Computed values

Q: What does r2SCAN give for gamma-C2S?
A: The total spin moment is 0.00 μB per formula unit.

Task: estimate the LDA result for Ni6InO8 (Fm-3m).
Answer: magnetic moment per formula unit 0.00 μB

Q: What does r2SCAN+rVV10 give for MoReTe4 (P-6m2) (remark: another spin order may be lower)?
A: The magnetic moment per formula unit is 0.98 μB.

Q: What does r2SCAN+rVV10 give for K3HTeO5 (P1)?
A: The magnetic moment is 0.00 μB per formula unit.

Task: estimate the r2SCAN result for NaScTe2 (Pnma).
Answer: total magnetic moment 0.00 μB per formula unit

Q: What does PBE0 give for Ca3Si2O4(CN2)3 (P-31m)?
A: The net magnetic moment is 0.00 μB per formula unit.

Task: estimate the r2SCAN+rVV10 result for Cs10Ge4Te3 (R3m).
Answer: magnetic moment 0.00 μB/formula unit

Task: estimate the r2SCAN result for BaMg5Sn2 (P4/mmm).
Answer: net magnetic moment 0.00 μB/formula unit

Q: What does r2SCAN give for W4Zn3 (C2/m)?
A: The total magnetic moment is 0.00 μB per formula unit.

Task: estimate the vdW-DF-cx result for FeCu (I41/amd) (remark: another spin order may be lower).
Answer: magnetic moment 2.48 μB/formula unit

Q: What does AM05 give for L10 NiPt (P4/mmm) (remark: doubtful)?
A: The total magnetic moment per formula unit is 0.84 μB.

Q: What does r2SCAN+rVV10 give for double perovskite Ba2MgMoO6?
A: The magnetic moment is 0.00 μB per formula unit.

Task: estimate the r2SCAN result for Mn2CoGe (I-4m2).
Answer: magnetic moment 1.0 μB per formula unit

Task: estimate the r2SCAN result for Ru3O8 (R3) (remark: the magnetic order is undecided).
Answer: net moment 0.00 μB/formula unit

Task: estimate the HSE06+D3 result for NH4GaBr4 (I41/a).
Answer: magnetic moment per formula unit 0.00 μB

Task: estimate the LDA result for Fe2Ni (Cmcm).
Answer: total spin moment 4.70 μB per formula unit

Q: What does r2SCAN+rVV10 give for LuMnNO (P4/mmm) (remark: not the ground state)?
A: The total magnetic moment is 4.90 μB per formula unit.

Q: What does r2SCAN+rVV10 give for Rb3KGa4O8 (P212121)?
A: The total spin moment per formula unit is 0.00 μB.

Task: estimate the PBEsol result for CuNi2VS4 (P-42m) (remark: another spin order may be lower).
Answer: net moment per formula unit 1.59 μB

Q: What does r2SCAN give for Ca4Mg2N3 (P-3m1)?
A: The net moment per formula unit is 0.00 μB.

Task: estimate the r2SCAN+rVV10 result for Cs2SiAs2 (Ibam).
Answer: total spin moment 0.00 μB per formula unit

Task: estimate the B3LYP result for Na3CrH6 (C2/m) (remark: another spin order may be lower).
Answer: net magnetic moment 3.0 μB/formula unit

Task: estimate the SOGGA result for Fe3Co2 (Fmmm) (remark: another spin order may be lower).
Answer: magnetic moment per formula unit 11.00 μB

Task: estimate the r2SCAN result for Zn2ThSi4O12 (P4/nbm).
Answer: total spin moment 0.00 μB/formula unit

Q: What does r2SCAN give for Ag2Al3 (Immm)?
A: The net moment m per formula unit is 0.00 μB.

Q: What does PBEsol give for AgFe2SbTe4 (Ama2) (remark: not the ground state)?
A: The net moment is 5.57 μB/formula unit.

Q: What does HSEsol give for Li2Mg3Te4 (P-43m)?
A: The total spin moment is 0.00 μB/formula unit.

Task: estimate the r2SCAN result for LuZnGa3 (I-4m2).
Answer: net moment per formula unit 0.00 μB

Task: estimate the PBEsol result for MnNiSbI (P3m1) (remark: another spin order may be lower).
Answer: magnetic moment per formula unit 3.22 μB

Q: What does r2SCAN give for CdZnGe2As4 (I-4)?
A: The total spin moment is 0.00 μB per formula unit.

Q: What does HSE06 give for Al2CrN3 (C2/m)?
A: The magnetic moment per formula unit is 0.00 μB.

Task: estimate the r2SCAN+rVV10 result for Fe4O5(OH)3 (P1).
Answer: total spin moment 0.00 μB/formula unit